formula, symmetry, theory, result
K2O6RuTa, "P63/mmc, no. 194", r2SCAN, unit cell volume (Z = 4) 517.2 Å³; volume per atom 12.93 Å³
cadmium tin phosphide chalcopyrite, -, PBEsol, unit cell volume 401.4 Å³; number of atoms in the cell 16